Calculations on LaPd4Sr in F-43m, No. 216 with r2SCAN meta-GGA yield a density of states at the Fermi energy of 0.66 per eV per atom.

Calculations on GeNiTb in Pnma, No. 62 with r2SCAN meta-GGA yield a density of states at the Fermi energy of 0.59 per eV per atom.

Calculations on K5Pb24 in I-43m, No. 217 with r2SCAN meta-GGA yield a density of states at the Fermi energy of 0.21 per eV per atom.

With r2SCAN meta-GGA, we obtain for AuRhSc2 in P4/mmm, No. 123 a density of states at the Fermi energy of 0.57 per eV per atom.

With r2SCAN meta-GGA, we obtain for Ca8GaZn2 in C2/m, No. 12 a density of states at the Fermi energy of 0.59 per eV per atom.

With r2SCAN meta-GGA, we obtain for Ga5Zn7 in C2/m, No. 12 a density of states at the Fermi energy of 0.27 per eV per atom.

Calculations on AgSBr3 in P-1 with r2SCAN+rVV10 yield a density of states at the Fermi energy of 0.28 per eV per atom.

Calculations on CrNPtTi2 in P4/mmm, No. 123 with r2SCAN meta-GGA yield a density of states at the Fermi energy of 0.52 per eV per atom.

Calculations on Mo5Nb in C2/m, No. 12 with r2SCAN meta-GGA yield a density of states at the Fermi energy of 0.50 per eV per atom.

With r2SCAN meta-GGA, we obtain for CuGe3La2Rh2 in Amm2, No. 38 a density of states at the Fermi energy of 0.56 per eV per atom.

Calculations on Sc3Zn7Ga4 in C2/m with r2SCAN meta-GGA yield a density of states at the Fermi energy of 0.30 per eV per atom.

With r2SCAN meta-GGA, we obtain for AlBiO6Rh in P-31c, No. 163 a density of states at the Fermi energy of 0.27 per eV per atom.

With r2SCAN meta-GGA, we obtain for CuNi6Pt5 in Immm, No. 71 a density of states at the Fermi energy of 1.13 per eV per atom.

With r2SCAN meta-GGA, we obtain for CuPt3Si4Y2 in P-4m2, No. 115 a density of states at the Fermi energy of 0.34 per eV per atom.

Calculations on platinum ditelluride in Cmcm, No. 63 with r2SCAN+rVV10 yield a density of states at the Fermi energy of 0.33 per eV per atom.

Calculations on Al2BaPd5 in Immm, No. 71 with r2SCAN meta-GGA yield a density of states at the Fermi energy of 0.28 per eV per atom.

With r2SCAN+rVV10, we obtain for LaInSb2 in P4/mmm a density of states at the Fermi energy of 0.51 per eV per atom.

With r2SCAN meta-GGA, we obtain for NiP3Si2 in Imm2, No. 44 a density of states at the Fermi energy of 0.21 per eV per atom.

With r2SCAN meta-GGA, we obtain for Cu3PdZr4 in Cm, No. 8 a density of states at the Fermi energy of 0.71 per eV per atom.

Calculations on Hf3N8Sc4Zr in R-3m, No. 166 with r2SCAN meta-GGA yield a density of states at the Fermi energy of 0.23 per eV per atom.

Calculations on Ca2PtSb in P21/m, No. 11 with r2SCAN+rVV10 yield a density of states at the Fermi energy of 0.62 per eV per atom.

With r2SCAN meta-GGA, we obtain for MgPd4Sc2Y in R-3m, No. 166 a density of states at the Fermi energy of 0.59 per eV per atom.

Calculations on Au3Bi6Pt in P21/c, No. 14 with r2SCAN+rVV10 yield a density of states at the Fermi energy of 0.41 per eV per atom.

With r2SCAN meta-GGA, we obtain for Nb3Ni2 in I4/mmm a density of states at the Fermi energy of 0.85 per eV per atom.